Computed values

At the GGA-PBEsol level, Sr3Zn3SiGe2 [#155] shows an E_f of -0.50 eV per atom.
At the r²SCAN level, Pd3Bi2As [#36] shows an E_f of -0.31 eV per atom.